Crystal & Symmetry & System & Functional & Remark & Emission width at 300 K (electron capture at charge 0) [eV] \\
\hline
Mg6ZrO8 & Fm-3m & N on O's site, site 8c at 0.25 0.25 0.25 & r2SCAN with HSE06 band edges & The perfect crystal gains by a distortion that a defect or a carrier set off in another calculation, so it is probably unstable at 0 K, and these numbers are for the undistorted form & 0.77 \\